Calculated properties

| Formula | Space group | Case | Theory | Remark | Surface EA [eV] |
|---|---|---|---|---|---|
| Ba3 O4 Sr1(130) surface | Cmmm, No. 65 | terminated by half a layer of Ba over O, from the bulk band edges | HSE06 hybrid DFT | - | -0.3 |
| Al3 Ga1 In1 P5(112̄0) surface | R3m, No. 160 | 5.9 Å film | DFT-LDA | - | 5.0 |
| AcZnPO | P4/nmm | (100) surface, 14.3 Å film | HISS | - | 2.3 |
| huntite-type HoAl₃(BO₃)₄(101̄1) surface | - | terminated by O over O and Al, from the bulk band edges | HSE06 hybrid DFT | 4f levels left out | 1.4 |